First-principles data

compound; space group; functional; result
MgMnSeTe; Pmm2; r2SCAN; "cell volume 115.6 Å³; number of atoms in the cell 4"
monoclinic SnSi2Ge3; No. 9; PBE; "conventional cell volume (Z = 4) 580.9 Å³; volume per atom 24.20 Å³"
rhombohedral CeCuZn7Co15S32; No. 160; r2SCAN; "conventional cell volume (hexagonal axes) 2698 Å³; number of atoms in the cell 168"
Bi3PTe6; R3m; r²SCAN+rVV10; "conventional cell volume (hexagonal axes) 976.0 Å³; number of formula units Z 3"
cubic VFeBi; No. 216; PBEsol; unit cell volume (Z = 4) 200.9 Å³
tetragonal TaNbAu8; No. 83; PBEsol; "unit cell volume 171.2 Å³; number of formula units Z 1"
rhombohedral BiSbSe2Te; No. 160; r²SCAN+D3(BJ); "conventional cell volume (hexagonal axes) 446.3 Å³; number of formula units Z 3"
Sc2Si2Se7; C2/m; MACE-MPA-0 (machine-learned potential); "unit cell volume 600.7 Å³; number of atoms in the cell 22"